Computed values

C16H12F3NO3 (space group P-1) / r²SCAN+rVV10 / m_h* (4° from a) 6.7 m_e / hole mass m_h at 6° off the b-axis 31 m_e
Mg₄Bi₂N (space group I4/mmm) / r2SCAN / shear modulus G 21.6 GPa / E 57.8 GPa / Poisson coefficient 0.34 / density 6.17 g cm⁻³ / bulk modulus of elasticity 60.1 GPa / universal anisotropy index A^U 1.8
dehydrated natrolite (Na₂Al₂Si₃O₁₀) (space group C2) / r2SCAN (remark: signs depend on the cell's orientation) / piezoelectric strain constant d34 -0.2 pC/N / piezoelectric strain constant d36 3.0 pC/N
ScPt₄Al (space group Cmcm), H interstitial (Hᵢ) / r2SCAN / H binding energy (one added atom) -0.40 eV / change in cell volume induced by one extra hydrogen atom 3.3 Å3 / difference in total cell magnetic moment (with minus without one interstitial H atom) 0.00 μ_B